Simulation summary

formula  space group  method  total spin moment [μB per formula unit]
Ba2CuInS4  Pna21  r²SCAN  0.00
Mg2FeTcO6  R3  r2SCAN+U  3.0